Computed values

r2SCAN+U+rVV10 gives Ca1 Mn1 O24 Sr7 Ti7(11-20) surface [R3m, no. 160] (remark: perhaps lowered by a distortion) a specific surface energy of 1.8 J m⁻².
PET-MAD-S 1.6 (machine-learned potential) predicts that ordered InTe0.5Se0.5(11-20) surface [R-3m, no. 166] (4.2 Å thick film) has a specific surface energy of 0.3 J m⁻².
r2SCAN meta-GGA gives Ru1 Se1 Te1(210) surface [P213, no. 198] a specific surface energy of 1.2 J m⁻².
r2SCAN meta-GGA predicts that the (111) surface of Mn2VAl [Fm-3m] (ending in half a plane of V over Mn) has a specific surface energy of 2.4 J m⁻².
r2SCAN meta-GGA gives As2 Mo1 Nb1 S4(001) surface [P21/c, no. 14] a specific surface energy of 0.0 J m⁻².
r2SCAN meta-GGA predicts that Ag3 Ca3 Ga8(123) surface [Immm, no. 71] has a specific surface energy of 0.9 J m⁻².
r2SCAN meta-GGA gives ordered GaAs0.5Sb0.5(100) surface [Pmn21, no. 31] (10.4 Å thick film) a specific surface energy of 0.6 J m⁻².
r2SCAN meta-GGA gives Nb6 Pd1 Ru1(111) surface [Pm-3, no. 200] (outermost layer a half layer of Pd, subsurface 3 Nb) a specific surface energy of 2.6 J m⁻².
r2SCAN meta-GGA predicts that La1 Ni4 Rh1(110) surface [Cmmm, no. 65] (outermost layer a half layer of LaNi, subsurface Ni) has a specific surface energy of 1.9 J m⁻².
PET-OMAD-S (machine-learned potential) predicts that Al6 Cu3 Ir1(11-20) surface [P3m1, no. 156] (8.3 Å thick film) has a specific surface energy of 1.4 J m⁻².
r2SCAN+rVV10 gives Br5 Ge2 Na1(20-3) surface [C2, no. 5] a specific surface energy of 0.2 J m⁻².
r2SCAN meta-GGA gives Cu1 Ho2 O14 S2 Te2(001) surface [P-1, no. 2] (outermost layer Ho, subsurface O) a specific surface energy of 0.7 J m⁻².
HSE06 hybrid DFT predicts that the (100) surface of Co5Pd2 [C2/m] (8.4 Å film) (remark: doubtful: it includes the strain energy of another functional's geometry) has a specific surface energy of 1.5 J m⁻².
r2SCAN+rVV10 predicts that the (31-2) surface of Sc5Se8 [C2/m] (ending in Se over Se and Sc) has a specific surface energy of 0.6 J m⁻².
r2SCAN+rVV10 predicts that Ag1 Cd2 In1 S4(001) surface [I-42m, no. 121] (outermost layer a half layer of Cd, subsurface 2 S) has a specific surface energy of 0.7 J m⁻².
DFT (PBEsol) gives Cs2 Fe1 H6 Na1(11-20) surface [P-3m1, no. 164] (9.2 Å thick film) a specific surface energy of 0.2 J m⁻².
r2SCAN meta-GGA gives Ca2 La1 O6 Sb1(010) surface [P21/c, no. 14] (outermost layer O, subsurface O and O) a specific surface energy of 1.1 J m⁻².
r2SCAN+rVV10 gives Ca2 Gd1 O3(013) surface [Immm, no. 71] a specific surface energy of 1.1 J m⁻².
EAM (force field) gives Al3 Co1 Ni3(110) surface [Imm2, no. 44] (10.5 Å thick film) a specific surface energy of 1.3 J m⁻².
r2SCAN+rVV10 predicts that the (010) surface of AgMo2AsS3 [Pm] has a specific surface energy of 1.4 J m⁻².
r2SCAN meta-GGA predicts that Ca1 Cd1 O2(10-14) surface [R-3m, no. 166] has a specific surface energy of 0.8 J m⁻².
r2SCAN meta-GGA gives La2 Ni1 Y1(110) surface [P4mm, no. 99] (7.4 Å thick film) a specific surface energy of 0.8 J m⁻².
r2SCAN meta-GGA predicts that Hf1 O1 Zr1(001) surface [P21/c, no. 14] has a specific surface energy of 2.0 J m⁻².
r2SCAN meta-GGA predicts that Cr3 Mo4(001) surface [I4/mmm, no. 139] (spin polarisation off) has a specific surface energy of 3.7 J m⁻².
r2SCAN+rVV10 predicts that the (100) surface of CsAl(NH2)4 [P4/n] (ending in H over NH) has a specific surface energy of 0.2 J m⁻².
r2SCAN meta-GGA predicts that Ge9 Pd25(0001) surface [P-3, no. 147] (outermost layer a half layer of Pd, subsurface 3 Pd) has a specific surface energy of 1.4 J m⁻².
r2SCAN+rVV10 predicts that the (20-23) surface of SrTl2 [P63/mmc] has a specific surface energy of 0.7 J m⁻².
r2SCAN meta-GGA predicts that Ir1 Ni1 O4(010) surface [Cmmm, no. 65] has a specific surface energy of 0.8 J m⁻².
r2SCAN+rVV10 predicts that ordered Sr0.5Ca0.5Se(10-17) surface [R-3m, no. 166] (outermost layer a half layer of Ca, subsurface Se) has a specific surface energy of 0.8 J m⁻².
r2SCAN meta-GGA predicts that the (100) surface of MgAgSb [F-43m] has a specific surface energy of 0.7 J m⁻².
MACE-MPA-0 (machine-learned potential) predicts that Au1 Hf2 Rh2(100) surface [P4/mbm, no. 127] (11.0 Å thick film) has a specific surface energy of 1.6 J m⁻².
r2SCAN+SOC gives the (11-20) surface of HfTiV2N4 [R3m] (7.5 Å film) (remark: doubtful: it includes the strain energy of another functional's geometry) a specific surface energy of 2.4 J m⁻².